{"compound": "RhIn2", "space_group": "Fm-3m", "method": "OFR2", "unit cell volume (12 atoms) [Å³]": 248.9}
{"compound": "antiperovskite Ca3NBi", "space_group": "Pm-3m", "method": "PBEsol", "unit cell volume (Z = 1) [Å³]": 114.0}
{"compound": "Mg2Rh5BeB2", "space_group": "P4/mbm, no. 127", "method": "r2SCAN", "unit cell volume [Å³]": 239.6, "number of formula units Z": 2, "volume per atom [Å³]": 11.98}
{"compound": "orthorhombic CaZrO3", "space_group": "Pnma", "method": "PBE", "conventional cell volume [Å³]": 262.8, "number of atoms in the cell": 20}
{"compound": "TaNb3AsBi3", "space_group": "Pmm2, no. 25", "method": "r2SCAN", "unit cell volume (8 atoms) [Å³]": 173.3}
{"compound": "Hf3ZrC4", "space_group": "Pm-3m, no. 221", "method": "LAK", "cell volume [Å³]": 102.7, "number of formula units Z": 1}
{"compound": "Mg3Be6Ga8Al2N16", "space_group": "P-3m1", "method": "r2SCAN", "unit-cell volume (35 atoms) [Å³]": 344.1}
{"compound": "KNaZn2P2", "space_group": "P-3m1, no. 164", "method": "PET-OMat-S (machine-learned potential)", "unit cell volume [Å³]": 136.5, "number of formula units Z": 1}
{"compound": "CrFeAl2", "space_group": "Fm-3m, no. 225", "method": "r2SCAN", "unit cell volume (Z = 4) [Å³]": 205.6}
{"compound": "SrPbCu2As2", "space_group": "P-3m1", "method": "PET-MAD-S 1.6 (machine-learned potential)", "cell volume V (6 atoms) [Å³]": 130.7}
{"compound": "Cr2CoIr8", "space_group": "C2/m, no. 12", "method": "r2SCAN", "unit cell volume (22 atoms) [Å³]": 301.6}
{"compound": "Ni5SiSe2", "space_group": "I4/mmm", "method": "r2SCAN+D3(BJ)", "volume of the unit cell (Z = 2) [Å³]": 219.9, "volume per atom [Å³]": 13.75}
{"compound": "Ta2Fe2Ru3", "space_group": "I4/mmm", "method": "r2SCAN", "cell volume (14 atoms) [Å³]": 205.4, "volume per atom [Å³]": 14.67}
{"compound": "LiNpSb2O8", "space_group": "Cmmm, no. 65", "method": "r2SCAN+U", "unit cell volume (Z = 2) [Å³]": 301.7}
{"compound": "ordered CsTlBr0.5Cl2.5", "space_group": "I4mm, no. 107", "method": "PBEsol+D3(BJ)", "unit cell volume (20 atoms) [Å³]": 666.3, "volume per atom [Å³]": 33.31}
{"compound": "Sr6S5Se", "space_group": "C2/m", "method": "MACE-MPA-0 (machine-learned potential)", "unit cell volume (Z = 2) [Å³]": 681.7, "volume per atom [Å³]": 28.41}